First-principles data

Q: What does TASK give for a (001) slab of SrYAgSe₃ (space group P2₁/m, monoclinic) (8.9 Å thick)?
A: The E_vac − E_VBM is 5.17 eV.

Q: What does r2SCAN+U give for the (010) surface of Sc2V3O8 (space group P-1) (ending in O over O and ScV, from the bulk band edges)?
A: The E_vac − E_VBM is 4.51 eV.

Task: estimate the r2SCAN+rVV10 result for a (10-1) slab of RbVP₂S₇ (space group C2, monoclinic) (S-terminated, with P, S, S and RbVS beneath, from the bulk band edges).
Answer: E_vac − E_VBM 5.53 eV

Q: What does hybrid DFT (HSE06) give for a (100) slab of LaEr₃S₆ (space group P2₁/m, monoclinic) (S-terminated, with Er and S beneath, from the bulk band edges) (remark: 4f levels left out)?
A: The E_vac − E_VBM is 5.70 eV.

Task: estimate the DFT (r2SCAN) result for a (001) slab of AgBi₂O₄ (space group P4/ncc, tetragonal).
Answer: E_vac − E_VBM 4.52 eV

Q: What does hybrid DFT (HSE06) give for the (112) surface of Li4PbO4 (space group Cmcm) (ending in Li over 2 O, from the bulk band edges)?
A: The E_vac − E_VBM is 6.95 eV.

Q: What does hybrid DFT (HSE06) give for a (01-1) slab of Y₄Zr₃O₁₂ (space group P-1, triclinic) (terminated by 2 O, with O beneath, from the bulk band edges)?
A: The E_vac − E_VBM is 7.47 eV.

Q: What does r2SCAN+D3(BJ)-ATM+SOC give for a (100) slab of CsGaP (space group Immm, orthorhombic) (3.8 Å thick)?
A: The E_vac − E_VBM is 3.71 eV.

Task: estimate the DFT (r2SCAN) result for the (10-1) surface of LaAl3O6 (space group C2/c).
Answer: E_vac − E_VBM 6.86 eV

Task: estimate the DFT (r2SCAN) result for a (110) slab of BeAl₂SiN₄ (space group Pmn2₁, orthorhombic).
Answer: E_vac − E_VBM 6.08 eV

Q: What does DFT (r2SCAN) give for a (010) slab of Li₂MnN₂ (space group Ibam, orthorhombic)?
A: The E_vac − E_VBM is 3.08 eV.

Q: What does r2SCAN+rVV10 give for a (-111) slab of CuP₁₅ (space group P-1, triclinic) (P-terminated, with P, CuP, P, P and 6 P beneath, from the bulk band edges)?
A: The E_vac − E_VBM is 5.28 eV.

Task: estimate the r2SCAN+rVV10 result for a (210) slab of Ba₄TiAs₄ (space group P-43n, cubic) (terminated by As (out of Ba₅As₂), with Ba, As, Ba₂As (out of Ba₅As), Ti, 4 Ba (out of Ba₅As) and As beneath, from the bulk band edges).
Answer: E_vac − E_VBM 3.46 eV

Q: What does hybrid DFT (HSE06) give for the (101) surface of Ti2Pt2GaBi (space group I-42d) (ending in TiBi over Pt, from the bulk band edges)?
A: The E_vac − E_VBM is 4.55 eV.

Q: What does hybrid DFT (HSE06) give for a (010) slab of CdZn₃S₃Te (space group Cm, monoclinic) (4.0 Å thick)?
A: The E_vac − E_VBM is 6.63 eV.

Q: What does vdW-DF2 give for a neutral chromium antisite on the indium site (Cr_In) in a sheet of InCrS₃ (20-atom simulation cell) (remark: doubtful)?
A: The E_vac − E_VBM is 6.24 eV.